DFT results

According to r2SCAN+rVV10, TiF₄ (titanium tetrafluoride) in P2₁/c, monoclinic has an energy above the hull (EAH) of 10 meV/atom, a cohesion energy of 5.34 eV/atom and a density of 3.35 g/cm^3. When TiF4 (Pnma) is measured, the cohesive energy is 5.06 eV per atom (heats of formation) and the density is 2.798 g/cm³ (293.7 K).
According to r2SCAN+rVV10, CaIn₂As in Amm2, orthorhombic has an EFG Vzz (Ca) of 3.48 ×10²¹ V/m², a Ca quadrupolar asymmetry parameter ηQ of 0.00, a magnitude of the Ca quadrupole coupling constant of 3.43 MHz, a highest Ca NQR frequency of 0.735 MHz, an EFG Vzz (As) of 16.1 ×10²¹ V/m² and an As quadrupolar asymmetry parameter ηQ of 0.68.